{"compound": "Co7Ge3", "space_group": "C2/m", "method": "r²SCAN+DMFT at 600 K with a fixed double counting", "smaller of the magnetic-ion shares of the valence and conduction band edge states in DMFT, taken as 0 when no gap exists or a wide band sets it [%]": 0.00}
{"compound": "BaCu2S2", "space_group": "Pnma", "system": "electrons", "method": "r²SCAN + spin-orbit coupling", "Seebeck coefficient S at T = 600 K and doping concentration 1e+18 cm⁻³ [μV K⁻¹]": -638, "Seebeck coefficient S at T = 600 K and doping concentration 1e+19 cm⁻³ [μV K⁻¹]": -440, "Seebeck coefficient S at T = 600 K and doping concentration 1e+20 cm⁻³ [μV K⁻¹]": -244, "Seebeck coefficient S at T = 600 K and doping concentration 1e+21 cm⁻³ [μV K⁻¹]": -65}
{"compound": "cubic NdSe(100)/tetragonal CdSiAs₂(110) interface, lattice match 2", "method": "r²SCAN+rVV10 with HSE06 band edges", "remark": "this method failed a lab check: a barrier's change between two metals on one substrate; 4f levels left out", "n-SBH [eV]": 0.520, "p-SBH [eV]": 0.934}
{"compound": "BiGdO₂S", "space_group": "P3m1", "method": "DFT-r2SCAN", "E above hull [meV per atom]": 32, "cohesion energy [eV atom⁻¹]": 5.19, "mass density [g/cm³]": 8.02, "formation energy E_f calculated with spin–orbit coupling (SOC) [eV atom⁻¹]": -2.108}